DFT results

Task: estimate the DFT-HSE06 result for H7Mg3Mn (space group P63/mmc, #194).
Answer: theoretical band gap 3.46 eV

Task: estimate the DFT-r2SCAN result for AsGaRu2Sr (space group I4mm, #107).
Answer: theoretical band gap 0.00 eV

Q: What does DFT-HSE06 give for MnTe3Zn2 (space group P3m1, #156)?
A: The theoretical band gap is 2.34 eV.

Task: estimate the DFT-HSE06 result for Li2Cu4TiWTe8 (space group I-4m2).
Answer: theoretical band gap 0.91 eV

Task: estimate the r2SCAN+U+rVV10 result for Br2Cl2MnNa2 (space group Cmmm, #65).
Answer: theoretical band gap 3.90 eV

Task: estimate the DFT-r2SCAN result for Mg2Sn2P3As (space group C2).
Answer: theoretical band gap 1.55 eV

Q: What does GLLB-SC give for AsBiCl2Te2 (space group Cm, #8)?
A: The theoretical band gap is 1.50 eV.

Q: What does DFT-HSE06 give for BrHIY (space group R3m, #160)?
A: The theoretical band gap is 4.03 eV.

Q: What does DFT-HSE06 give for Al4Co3Ru5Ta4 (space group P-43m, #215)?
A: The theoretical band gap is 0.00 eV.

Q: What does DFT-HSE06 give for AgCuGa2O4 (space group P-6m2, #187) ((0001) plane strained biaxially by -2.4%)?
A: The theoretical band gap is 1.74 eV.

Task: estimate the DFT-HSE06 result for KGa3Te8Cl12 (space group R32).
Answer: theoretical band gap 2.06 eV

Task: estimate the r2SCAN+rVV10 result for BaTcO4I (space group C2/m).
Answer: theoretical band gap 0.64 eV